First-principles data

compound & space group & method & result \\
\hline
V$_{2}$Mn & Cmcm, no. 63 & DFT (r2SCAN) & occupation n_3d per V atom 4.0; centroid of the occupied V 3d PDOS (E$_{F}$ = 0) -1.79 eV; occupation n_3d per Mn atom 5.9; centroid of the occupied Mn 3d PDOS (E$_{F}$ = 0) -2.23 eV \\
La2RuPt & P4/mmm & DFT (r2SCAN) & occupation n_5d per Pt atom 9.0; centroid of the occupied Pt 5d PDOS (E$_{F}$ = 0) -3.11 eV \\